Calculated properties

When ScCo (CsCl type, Pm-3m) is measured, the Sommerfeld coefficient is 2.96 mJ/(mol K²). Within r2SCAN, orthorhombic ScCo in Cmcm is found to have an energy above hull (E_hull) of 156 meV per atom, an atomisation energy per atom of 4.52 eV atom⁻¹, an electronic DOS g(EF) of 0.28 per eV per atom, a Sommerfeld parameter γ from the bare DOS at EF of 1.30 mJ/(mol K²) and a mass per unit volume of 5.05 g/cc. Within r2SCAN, orthorhombic Y2IrAuAl4 in Amm2 is found to have an energy above hull (E_hull) of 50 meV per atom, an atomisation energy per atom of 4.99 eV atom⁻¹, an electronic DOS g(EF) of 0.35 per eV per atom, a Sommerfeld parameter γ from the bare DOS at EF of 6.56 mJ/(mol K²), a mass per unit volume of 7.29 g/cc and a formation energy per atom including spin-orbit coupling of -0.861 eV atom⁻¹. hexagonal CaRh2Si in P63/mmc was studied in r2SCAN, where its energy above hull (E_hull) equals 0.0 meV per atom, its atomisation energy per atom equals 5.27 eV atom⁻¹, its electronic DOS g(EF) equals 0.48 per eV per atom, its Sommerfeld parameter γ from the bare DOS at EF equals 4.52 mJ/(mol K²) and its mass per unit volume equals 6.82 g/cc. monoclinic Cu3Si in C2/m was studied in r2SCAN, where its energy above hull (E_hull) equals 75 meV per atom, its atomisation energy per atom equals 4.09 eV atom⁻¹, its electronic DOS g(EF) equals 0.24 per eV per atom, its Sommerfeld parameter γ from the bare DOS at EF equals 2.28 mJ/(mol K²) and its mass per unit volume equals 7.79 g/cc. Within r2SCAN, Ba2Pt6InGe in C2/m is found to have an energy above hull (E_hull) of 44 meV per atom, an atomisation energy per atom of 5.17 eV atom⁻¹, an electronic DOS g(EF) of 0.33 per eV per atom, a Sommerfeld parameter γ from the bare DOS at EF of 7.7 mJ/(mol K²), a mass per unit volume of 11.8 g/cc and a formation energy per atom including spin-orbit coupling of -0.682 eV atom⁻¹. Within r2SCAN, orthorhombic NbCuGaAl in Pmmm is found to have an energy above hull (E_hull) of 29 meV per atom, an atomisation energy per atom of 4.55 eV atom⁻¹, an electronic DOS g(EF) of 0.22 per eV per atom, a Sommerfeld parameter γ from the bare DOS at EF of 2.04 mJ/(mol K²) and a mass per unit volume of 7.16 g/cc. Within r2SCAN, trigonal Cs3RbCa2F9 in P-3m1 is found to have an energy above hull (E_hull) of 75 meV per atom, an atomisation energy per atom of 4.20 eV atom⁻¹, an electronic DOS g(EF) of 0.93 per eV per atom, a Sommerfeld parameter γ from the bare DOS at EF of 33.0 mJ/(mol K²) and a mass per unit volume of 3.88 g/cc. Within r2SCAN, tetragonal LaRu4B4 in P42/n is found to have an energy above hull (E_hull) of 10 meV per atom, an atomisation energy per atom of 6.51 eV atom⁻¹, an electronic DOS g(EF) of 0.72 per eV per atom, a Sommerfeld parameter γ from the bare DOS at EF of 15.30 mJ/(mol K²) and a mass per unit volume of 8.54 g/cc.